Task: estimate the r2SCAN result for Ba2Ag(BO3)2 (space group C2/m).
Answer: density of states effective mass for electrons 5.4 mₑ, effective density of states in the conduction band at 300 K 3.2e+20 cm^-3, splitting between the lowest CB and the next like-spin CB 3.66 eV, hole mass 0.83 mₑ, effective hole mass for density of states calculations 4.3 mₑ and effective density of states in the valence band at 300 K 2.2e+20 cm^-3

Q: What does r2SCAN+rVV10 give for Fd-3m LaPt2(111) on P212121 ZnO2H2(010) (remark: this method failed a lab check: work of separation)?
A: The work of interfacial separation is 2.21 J m-2.

Task: estimate the r2SCAN shifted to the HSE06 gap result for SmPN3 (space group C2/c).
Answer: RI (long-wavelength limit) 2.32, ε_inf 5.38, n at 589 nm 2.43, optical anisotropy Δn in the long-wavelength limit 0.056, Δn at 589 nm 0.113 and direct absorption edge (α = 1 μm⁻¹) 2.57 eV

Task: estimate the HSE06 result for a hafnium vacancy paired with zirconium substituting for hafnium in hafnia (space group Pca21) (remark: Zr_Hf–v_Hf(-4) may not be converged; Zr_Hf–v_Hf can rearrange into a lower defect; v_Hf(-4) may not be converged; v_Hf can rearrange into a lower defect).
Answer: Eb (positive means attraction) for EF at midgap 0.06 eV and Eb (positive means attraction) for EF at the CBM -0.35 eV